InMgSn$_{2}$ [P4/mmm, No. 123]
functional: r2SCAN meta-GGA
ε″ (interband, 3 eV): 8.4
ε″ (interband, 5 eV): 1.9

V5Al3 [I-4m2], (100) surface, 5.5 Å film
functional: HSE06 hybrid DFT
near-Fermi-level density of states (DOS, window half-width ≈ 0.2 eV): 0.678 states/eV per atom

Ag2AuTe2 [C2/m], biaxially strained by +1.2% in the (010) plane
functional: DFT (PBEsol)
589 nm reflectivity: 52.73 %
refractive index at 589 nm: 2.833
imaginary refractive index (589 nm): 3.047
refractive index at 193 nm: 1.255
imaginary refractive index (193 nm): 1.746

Hg2ZnTe3 [P3m1]
functional: PET-OMAD-S (machine-learned potential)
mean atomic volume: 32 Å^3/atom

Cd$_{4}$F$_{6}$O [P4$_{2}$/nmc, No. 137]
functional: r2SCAN meta-GGA
ratio of bulk modulus to shear modulus: 3.25
speed of sound (longitudinal): 4.87 km/s
sound velocity v$_{T}$ (shear mode): 2.28 km/s
Debye velocity: 2.56 km/s
θ$_{D}$: 318 K
theoretical minimum κ$_{L}$: 0.91 W/m·K

Bi$_{2}$SSe$_{2}$ [R3m, No. 160], Se$_\text{S}$, in the growth that favours it most
functional: r2SCAN+rVV10 with HSE06 band edges
remark: further charges may be stable; Its formation energy is below zero at every Fermi level, so either the crystal takes up this defect in bulk, or a competing phase that would limit it isn't listed
E$_{form}$ (E$_{F}$ at midgap): -0.11 eV

F$_{4}$LiV [Cmmm, No. 65]
functional: r2SCAN meta-GGA
magnetic moment per atom: 0.3 μB/atom

CuSiTa [Pnma, No. 62]
functional: r2SCAN, with independent particles
extinction coefficient κ of the film at a wavelength of 365 nm: 2.32
refractive index n of the film at 365 nm: 2.98

rubidium ozonide (RbO$_{3}$) [P2$_{1}$, No. 4]
functional: r2SCAN meta-GGA
44 component of the elastic stiffness tensor in Voigt notation: 9.7 GPa
55 component of the elastic stiffness tensor in Voigt notation: 10.3 GPa
66 component of the elastic stiffness tensor in Voigt notation: 8.8 GPa
15 component of the elastic stiffness tensor in Voigt notation: -7.8 GPa
25 component of the elastic stiffness tensor in Voigt notation: -2.9 GPa
35 component of the elastic stiffness tensor in Voigt notation: -3.0 GPa

Sb$_{3}$ScTe$_{6}$ [R$\bar{3}$m, No. 166]
functional: HSE06+SOC
S$_{a}$ (undoped, 600 K): -222 uV/K
S$_{a}$ (undoped, 900 K): -183 uV/K
undoped c-axis Seebeck coefficient at 600 K: 802 uV/K
undoped c-axis Seebeck coefficient at 900 K: 544 uV/K

Ir$_{2}$La$_{4}$Sn [Cmcm, No. 63]
functional: r2SCAN meta-GGA
R at λ = 450 nm: 47 %
R at λ = 550 nm: 49 %
R at λ = 633 nm: 47 %
R at λ = 650 nm: 48 %

NbNiAs [Pnma]
functional: HSE06+SOC
300 K conductivity-to-relaxation-time ratio (undoped): 80 ×10¹⁸ per Ω m s
600 K conductivity-to-relaxation-time ratio (undoped): 94 ×10¹⁸ per Ω m s
900 K conductivity-to-relaxation-time ratio (undoped): 110 ×10¹⁸ per Ω m s

Ta2Nb5Co6 [R-3m]
functional: DFT (PBEsol)
lowest optical-branch frequency at the BZ center (negative for an imaginary mode): 83.15 cm⁻¹

ClISn [Pnma, No. 62]
functional: DD-RSH-CAM
calculated energy gap: 3.4 eV

glassy SiC (mass density 2.513 g cm⁻³)
functional: r2SCAN with HSE06's shift
remark: a learned potential made the glass; this method failed a lab check: refractive index
refractive index at 633 nm: 2.926

Mg2IrAl3 [R-3m]
functional: DFT (PBEsol)
near-Fermi-level density of states (DOS, window half-width ≈ 0.4 eV): 0.356 states/eV per atom